DFT-r2SCAN gives ScY3O6 [Cmc21, No. 36] a phonon cut-off frequency ν_max of 700 cm⁻¹, a zone-center wavenumber νLO of the highest longitudinal mode of 693 cm⁻¹, a mean phonon frequency of 330 cm⁻¹, a Debye temperature θD from the average phonon frequency of 633 K, a widest phononic band gap of 0 cm⁻¹ and a zero-point energy (ZPE) of 61.4 meV/atom.
r2SCAN+U gives VSnCaF6 [P-31c, No. 163] a heat of formation of -3.12 eV/atom.
DFT-r2SCAN gives InScLa2 [P21/m, No. 11] a n(La 5d) per atom summed over filled states of 2.4, an occupied La 5d band center relative to the Fermi level of -1.15 eV, a n(La 4f) per atom summed over filled states of 0.1, an occupied La 4f band center relative to the Fermi level of -0.73 eV, a n(Sc 3d) per atom summed over filled states of 1.6 and an occupied Sc 3d band center relative to the Fermi level of -0.90 eV.
DFT-r2SCAN gives a neutral V_Si center (site 2 of 2) in LuSi2TaO8 [I-4m2, No. 119] (36 atoms per supercell, pure elements as reference) an E_f of 12.16 eV.
PBEsol+D3(BJ) gives AgHSe [Aem2, No. 39] a lowest ω_opt(Γ) (< 0 if imaginary) of 31.37 cm⁻¹.
HSEsol gives Zn2SiTe4 [I-42m, No. 121] a heat of formation of -0.36 eV/atom.
HSE06 with spin–orbit coupling predicts that mobile electrons in CuBi5S8 [C2, No. 5] has a peak relaxation-time-normalized power factor at 300 K of 3.3 ×10¹⁰ W/(m K² s), a peak relaxation-time-normalized power factor at 600 K of 7.4 ×10¹⁰ W/(m K² s) and a peak relaxation-time-normalized power factor at 900 K of 10 ×10¹⁰ W/(m K² s).
r2SCAN with spin–orbit coupling predicts that positive charge carriers (holes) in ReThB4 [Cmmm, No. 65] (remark: The undoped crystal's own electrons and holes change the coefficient by 10 μV/K or more up to 10²¹ per cm³ at 300 K, up to 10²¹ at 600 K and up to 10²¹ at 900 K, and the second set's often at heavier doping and lower temperature too. Those values, of which some even have their sign reversed, hang on the overlap, and on giving electrons and holes the same relaxation time. r2SCAN can close a real gap. HSE06 gives these bands no gap) has a 600 K Seebeck coefficient when doped to 1e+18 carriers per cubic centimeter of -10 μV K⁻¹, a 600 K Seebeck coefficient when doped to 1e+19 carriers per cubic centimeter of -10 μV K⁻¹, a 600 K Seebeck coefficient when doped to 1e+20 carriers per cubic centimeter of -11 μV K⁻¹ and a 600 K Seebeck coefficient when doped to 1e+21 carriers per cubic centimeter of -12 μV K⁻¹.
r2SCAN with HSE06 band edges gives ScNi on AlGaN2(000-1) (remark: this method failed its lab check) an EF − Ev at the interface of 3.07 eV.
r2SCAN+rVV10 gives C16H30Cl4N4O2U [P-1] a mean Bader atomic volume of nitrogen of 11.3 Å3, a mean Bader atomic volume of hydrogen of 6.4 Å3, a mean Bader atomic volume of uranium of 16.0 Å3, a mean Bader atomic volume of carbon of 9.5 Å3, a mean Bader atomic volume of oxygen of 16.9 Å3 and a mean Bader atomic volume of chlorine of 32.6 Å3.
r2SCAN+rVV10 with HSE06 band edges predicts that V on Pd's site in Pd3P2S8 [P-3m1] has a transition level ε(+/0) measured from the VBM of 1.47 eV, a transition level ε(+/0) measured down from the CBM of 1.13 eV, a transition level ε(0/-) measured from the VBM of 2.39 eV and a transition level ε(0/-) measured down from the CBM of 0.21 eV.
r2SCAN+rVV10 predicts that InAg3Br8 [C2/m, No. 12] has an electronic DOS at the Fermi energy of 0.58 per eV per atom.
r2SCAN+U gives RhCrZnO4 [Imma, No. 74] a square root of the per-axis mean-square displacement (MSD) of Zn at 298 K of 0.071 Å, a square root of the per-axis mean-square displacement (MSD) of Cr at 298 K of 0.058 Å, a square root of the per-axis mean-square displacement (MSD) of Rh at 298 K of 0.052 Å and a square root of the per-axis mean-square displacement (MSD) of O at 298 K of 0.067 Å.
DFT-r2SCAN gives TiNi2Cu2 [Immm] a bare conduction-electron plasma energy Ep of 4.28 eV, a smallest principal value of unscreened ħω_p of 3.70 eV, a first (lowest) plasmon energy of 13.40 eV, a fraction of incident sunlight absorbed by an opaque specimen of 41 %, a T_vis of a 10 nm film of 18 % and an energy width ΔE of the hyperbolic window of 0.00 eV.
DFT-r2SCAN gives the (101) surface of melilite-type Be2LiNa2F7 (terminated by F (out of 3 F), with Na, 2 F (out of 3 F) and Be beneath, from the bulk band edges) a surface ionisation energy of 9.08 eV.
DFT-r2SCAN predicts that InAu3Ag2 [Cmmm, No. 65] has an Ag–Au nearest-neighbor distance of 2.86 Å and an Au–In nearest-neighbor distance of 2.88 Å.
HSE06 with spin–orbit coupling gives positive charge carriers (holes) in rutile GeO2 [P42/mnm, No. 136] a 300 K Seebeck coefficient when doped to 1e+18 carriers per cubic centimeter of 529 μV K⁻¹, a 300 K Seebeck coefficient when doped to 1e+19 carriers per cubic centimeter of 333 μV K⁻¹, a 300 K Seebeck coefficient when doped to 1e+20 carriers per cubic centimeter of 152 μV K⁻¹ and a 300 K Seebeck coefficient when doped to 1e+21 carriers per cubic centimeter of 45 μV K⁻¹.
r2SCAN+rVV10 predicts that AgZn2InTe4 [I-42m] (at 300 K) has a third-order anharmonic force in classically sampled thermal configurations as a percent of the harmonic force of 22, a % of heat-carrying phonon scattering from 4ph processes of 24 and a tunnelling contribution as a percentage of thermal conductivity of 2.
DFT-r2SCAN gives Sn2RuTh6 [P-62m, No. 189] a resistivity–mean free path product along the worst axis of 34.1 ×10⁻¹⁶ Ω m².
HSEsol predicts that the (010) surface of Hg2Cd3Se2Te3 [Cm, No. 8] (d_slab = 6.7 Å) has a surface ionisation energy of 5.77 eV.
DFT-r2SCAN gives CaThB2O6 [R-3, No. 148] a B–O nearest-neighbor distance of 1.38 Å, a Th–O nearest-neighbor distance of 2.34 Å and a Ca–O nearest-neighbor distance of 2.37 Å.
r2SCAN+U predicts that a neutral V_O center in MnH2CPO6 [C2/m, No. 12] (Wyckoff 8j, x = 0.21, y = 0.39, z = 0.49, oxygen-rich growth) has an E_f of 3.49 eV.
DFT-r2SCAN predicts that HP-KB3O5 [C2/c, No. 15] (at T = 600 K) has a frequency at 50% cumulative lattice thermal conductivity for 100 nm grains of 245 cm⁻¹ and a frequency at 90% cumulative lattice thermal conductivity for 100 nm grains of 812 cm⁻¹.
DFT-r2SCAN gives L21-AlTiNi2 a modulus of rigidity (G) of 71.4 GPa, an E-modulus of 189 GPa, a lateral contraction ratio ν of 0.33, a mass density of 6.39 g/cm³, an incompressibility K of 181 GPa and a universal elastic anisotropy index of 1.0. As measured, AlTiNi2 (Fm-3m) has a density of 6.38 g/cm³ (DO3). As measured, AlTiNi2 (phase not stated) has a Young's modulus of 262.3 GPa (reaction phase in brazed joint, nanoindentation).